MoGaGe (Fdd2) | r2SCAN | cell volume per atom: 15 Å3/atom
RbNi₄S₄ (Cmmm) | r²SCAN+rVV10 | calculated density: 4.03 g/cm3 | signed distance to the hull of all other phases (positive above): 90 meV/atom | atomization energy per atom: 4.22 eV atom⁻¹ | density of states at the Fermi energy: 0.50 per eV per atom